Computed values

Within r2SCAN, CuAu-ordered GaAlN2 (space group P-4m2) (at 6 GPa) is found to have a lowest zone-center optical phonon frequency (negative if imaginary) of 272.7 cm⁻¹, a direction-averaged lattice contribution to the thermal conductivity at 300 K of 173.1 W m⁻¹ K⁻¹, an in-plane (⊥ c) lattice thermal conductivity at 300 K of 189.5 W m⁻¹ K⁻¹, a lattice thermal conductivity κL along c at 300 K of 140.4 W m⁻¹ K⁻¹ and a mean κ_lat of the monoisotopic crystal at T = 300 K of 188.5 W m⁻¹ K⁻¹.

Ga2 Ge1 Zr5 (space group I4/mcm) was studied in r2SCAN, where its Ga local moment equals -0.04 μB and its Ge local moment equals -0.08 μB.